First-principles data

At the r2SCAN meta-GGA level, V5Mn4Ru (P4/mmm) shows an average interband ε₂ between 800 and 2500 nm of 36. According to r2SCAN meta-GGA, LaAg5Cl8 (I-4) has a formation enthalpy of -1.22 eV per atom. At the r²SCAN+rVV10 shifted to the HSE06 gap level, Tl2PuSbTe4 (P2/m) shows a theoretical absorption threshold measured from the band-gap energy of 1.04 eV, a direct absorption edge (α = 10 μm⁻¹) of 1.95 eV, a direct-transition absorption coefficient α(589 nm) of 15 per μm and a photovoltaic efficiency limit of a 0.5 μm film from direct optical transitions of 6.5 %. At the r2SCAN meta-GGA level, Na3Sc3TeS8 (R-3m) shows a zz component of the Na electric-field-gradient tensor in its principal axis system of -0.28 ×10²¹ V/m², an asymmetry parameter η of the Na EFG tensor of 0.39, an unsigned quadrupole coupling constant (QCC) of Na of 0.703 MHz, a position of the highest-frequency peak in the sodium NQR spectrum of 0.360 MHz, a zz component of the Sc electric-field-gradient tensor in its principal axis system of 0.39 ×10²¹ V/m² and an asymmetry parameter η of the Sc EFG tensor of 0.31. At the Boltzmann transport at a constant relaxation time (r²SCAN's bands fitted to HSE06's, with spin-orbit coupling) level, Cs2MgCdBr6 (Fm-3m) (temperature: 600, bands: hse06, doping: 21) shows a power factor S²σ at optimal hole doping at 600 K for a relaxation time of 10 fs of 28.7 μW/(cm K²), a maximum p-type power factor along the best axis at 600 K (τ = 10 fs) of 28.7 μW/(cm K²) and a p-type power factor anisotropy at 600 K (best-axis peak over worst-axis value at the same doping) of 1.0. According to r2SCAN meta-GGA, CsTlCdF6 (Imma) has a zz component of the Cd electric-field-gradient tensor in its principal axis system of -8.02 ×10²¹ V/m² and an asymmetry parameter η of the Cd EFG tensor of 0.47. At the HSE06 hybrid DFT level, C4H7BrINTe2 (Cc) (remark: doubtful) shows a m_e* of 3.97 m₀. According to r²SCAN+rVV10 with HSE06 band edges, zinc oxide (11-20) covered by Al6Ge5(10-11) has a valence band offset E_v(film) − E_v(substrate) of 2.21 eV and a conduction band offset E_c(film) − E_c(substrate) of 0.498 eV.